Simulation summary

Q: What does hybrid DFT (HSE06) give for InGa5NPAs4 (space group Pmm2)?
A: The calculated energy gap is 0.55 eV.